Simulation summary

LaAuSb2 in P4/nmm by vdW-DF2 => energy of formation -0.67 eV/atom
Zr5C4O in R-3m, (0001) surface, ending in Zr over C by DFT-r2SCAN => work function 4.60 eV
Tl2PbTcBr8 in P2/m by r2SCAN+rVV10 => energy above hull 107 meV/atom, cohesive energy 2.96 eV/atom, density 5.45 g/cm³, formation energy with spin-orbit coupling -0.716 eV/atom
gadolinium titanate in Cmc21 by DFT-r2SCAN => elastic constant (C44) 33.3 GPa, elastic constant (C55) 107 GPa, elastic constant (C66) 68.0 GPa
NaAgF6 in R-3 by DFT-r2SCAN => volume 13.8 Å³/atom
dimanganese phosphide in P4/nmm by DFT-r2SCAN => interband ε2 (0.5 eV) 22, interband ε2 (0.75 eV) 22, interband ε2 (1 eV) 22, interband ε2 (1.25 eV) 29, interband ε2 (1.5 eV) 23, interband ε2 (2 eV) 24
YPd5Au2 in I4/mmm by DFT-r2SCAN => resistivity times mean free path along worst axis 21.6 ×10⁻¹⁶ Ω m²
distrontium rhodate in I41/acd, dilute Si impurity by DFT-r2SCAN (remark: it replaces Rh) => heat of solution at saturation 1.92 eV, change of volume -11.6 Å³ per solute atom
Li2PdAu in Fm-3m by DFT-r2SCAN => phonon-limited resistivity at 300 K along the best direction in r2SCAN 4.00 μΩ cm, ratio of the highest to the lowest resistivity by direction in r2SCAN 1.00, phonon-limited resistivity at 77 K by Ziman's formula in r2SCAN 0.76 μΩ cm, rise of the phonon-limited resistivity with temperature at 300 K in r2SCAN 0.367 % per K, Drude lifetime of the electrons at 300 K 21.5 fs, plasma energy in r2SCAN 7.55 eV
Zn2Ga5Sn in Immm by DFT-r2SCAN => volume 18.5 Å³/atom
TiCuGaGe in P4/nmm by DFT-r2SCAN => shear modulus 73.5 GPa, Young's modulus 184 GPa, Poisson ratio 0.25, density 7.14 g/cm³, hydrostatic bulk modulus 122 GPa, universal anisotropy index 0.27
Y2CoPt4Ga3 in P-4m2 by DFT-r2SCAN => net moment 0.00 μB/atom
monoclinic NiCo2Se4 (100) surface, outermost layer half a layer of Ni, subsurface 2 Se by DFT-r2SCAN => work function 4.99 eV
YAlTe3 in Ama2 by r2SCAN+rVV10 and r2SCAN => electron Frohlich coupling 0.962, electron polaron binding 25 meV, electron polaron mass 0.58 m_e, hole Frohlich coupling 0.863, hole polaron binding 22 meV, hole polaron mass 0.49 m_e
orthorhombic potassium cadmium trifluoride, free carriers (electrons) by r2SCAN with spin–orbit coupling => highest power factor over relaxation time (300 K) 3.0 ×10¹⁰ W/(m K² s), highest power factor over relaxation time (600 K) 8.2 ×10¹⁰ W/(m K² s), highest power factor over relaxation time (900 K) 15 ×10¹⁰ W/(m K² s)
LaCuIn2 in I4/mmm by DFT-r2SCAN => colour CIELAB (L*) 85, colour CIELAB (a*) -2, colour CIELAB (b*) 6, colour CIELAB (C*) 6